Calculated properties

crystal  symmetry  method  density of states at the Fermi level [per eV per atom]
Y4Ag3Ga  R-3m  r2SCAN meta-GGA  0.69
ZnSiAs2  R3m  r2SCAN meta-GGA  0.094
Ho3Ni6Ga2  Im-3m, cubic  r2SCAN meta-GGA  0.61
Ni13Ga9  C2/m  r2SCAN meta-GGA  0.45
MgRhIrO6  P-31c  r2SCAN meta-GGA  0.53
V4W4Mo  I4/mmm, tetragonal  r2SCAN meta-GGA  0.76
Sr2RhIrSi2  P-4m2, tetragonal  r²SCAN+rVV10  0.43
ZrCuZn5  P4/mmm  r2SCAN meta-GGA  0.41
MnPtAuZn  P4mm, tetragonal  r2SCAN meta-GGA  0.27
FeNi15Cu4  P4/mmm, tetragonal  r2SCAN meta-GGA  0.73
VCrInC  P-3m1, trigonal  r2SCAN meta-GGA  0.29
Rb5ThO5  C2/m, monoclinic  r2SCAN meta-GGA  0.75
Hf6CoCu  I4/mmm, tetragonal  r2SCAN meta-GGA  0.64
Ta4MnCo  I422, tetragonal  r2SCAN meta-GGA  0.89
HfPdPtIn  F-43m, cubic  r2SCAN meta-GGA  0.49
Ti12NiGa3  Pmmm  r2SCAN meta-GGA  0.72